[DFT-r2SCAN] tetragonal Au2Zn2Sb [I4/mmm]: interband contribution to ε_2 at 0.5 eV = 57, interband contribution to ε_2 at 0.75 eV = 40, interband contribution to ε_2 at 1 eV = 43, interband contribution to ε_2 at 1.25 eV = 34, interband contribution to ε_2 at 1.5 eV = 30, interband contribution to ε_2 at 2 eV = 25
[PET-OMat-S (machine-learned potential)] tetragonal Al4P2AsSb [P-4m2]: lowest q = 0 optical phonon frequency ν_opt (minus sign if imaginary) = 66.52 cm⁻¹, Tr(κ_L)/3 at 300 K = 26.52 W m⁻¹ K⁻¹, lattice thermal conductivity perpendicular to the c axis at 300 K = 30.92 W m⁻¹ K⁻¹, κ_ph ∥ c at 300 K = 17.72 W m⁻¹ K⁻¹, mean κ_lat of the monoisotopic crystal at T = 300 K = 26.80 W m⁻¹ K⁻¹
[HSE06 + spin-orbit coupling] C6H4Cu2N4S2 [P21/c], holes: S at carrier concentration 1e+18 cm⁻³ and T = 900 K = 764 μV K⁻¹, S at carrier concentration 1e+19 cm⁻³ and T = 900 K = 566 μV K⁻¹, S at carrier concentration 1e+20 cm⁻³ and T = 900 K = 369 μV K⁻¹, S at carrier concentration 1e+21 cm⁻³ and T = 900 K = 180 μV K⁻¹
[r²SCAN+rVV10 with HSE06 band edges] orthorhombic BaCu2Se2(001)/tetragonal BaTiO3(100) heterojunction, coincidence cell 2: E_v(film) - E_v(substrate) = 3.07 eV, E_c(film) - E_c(substrate) = 1.47 eV